First-principles data

Calculations on AlIn3NAs3 in P3m1, no. 156 with r²SCAN+SOC yield a cell volume of 188.5 Å³, a number of formula units Z of 1 and a volume per atom of 23.56 Å³.

Calculations on AuIr3Y2Si4 in P-4m2, no. 115 with DFT-r2SCAN yield a cell volume (10 atoms) of 170.4 Å³ and a volume per atom of 17.04 Å³.